Calculations on triclinic C16H16CuO4 (P-1, No. 2) with r²SCAN+rVV10 yield a unit cell volume of 677.8 Å³, a number of formula units Z of 2 and a volume per atom of 9.160 Å³.
Calculations on GaF3 (Pm-3m) with r²SCAN yield a unit cell volume (4 atoms) of 53.16 Å³.
With revTPSS, we obtain for orthorhombic PrPt (Pnma, No. 62) a conventional cell volume (8 atoms) of 191.5 Å³.
With PET-MAD-S 1.6 (machine-learned potential), we obtain for BaAlSiH (P3m1) a unit cell volume (Z = 1) of 84.63 Å³.
Calculations on MgZnZr2Rh2 (Imma) with vdW-DF3-opt1 yield a unit cell volume of 402.3 Å³ and a number of atoms in the cell of 24.
Calculations on monoclinic InGaAl2AsSb3 (Pm, No. 6) with r²SCAN yield a cell volume V of 231.2 Å³ and a number of atoms in the cell of 8.
Calculations on NaSrAu2Sb2 (P-3m1) with r²SCAN+rVV10 yield a volume of the conventional unit cell of 160.0 Å³ and a number of atoms in the cell of 6.
With SevenNet-0 (machine-learned potential), we obtain for cubic Sr2ZrTiO6 (Fm-3m, No. 225) a unit cell volume (40 atoms) of 538.3 Å³.
With PBEsol, we obtain for tetragonal Fe2Co3Pt7Cu2 (P4mm, No. 99) a volume of the conventional unit cell (14 atoms) of 184.3 Å³ and a volume per atom of 13.17 Å³.
With PBEsol, we obtain for tetragonal NaZr2Nb2Ge2O (P4/nmm, No. 129) a unit cell volume of 282.4 Å³ and a number of formula units Z of 2.
With r²SCAN, we obtain for Cu (Fm-3m) a cell volume (4 atoms) of 45.90 Å³.
Calculations on cubic KSb2O4 (Fd-3m, No. 227) with r²SCAN+rVV10 yield a cell volume (Z = 8) of 959.8 Å³.
Calculations on hexagonal CaIn2As2 (P63/mmc, No. 194) with r²SCAN+rVV10 yield a cell volume V (Z = 2) of 264.5 Å³.
Calculations on Al2BP3 (P3m1) with PBEsol yield a unit-cell volume of 104.6 Å³ and a number of formula units Z of 1.
With r²SCAN+rVV10, we obtain for La6InTe5 (C2/m) a unit cell volume of 820.1 Å³ and a number of formula units Z of 2.
Calculations on monoclinic MnV5B8 (C2, No. 5) with HSE06 (remark: doubtful) yield a unit-cell volume of 233.9 Å³ and a number of atoms in the cell of 28.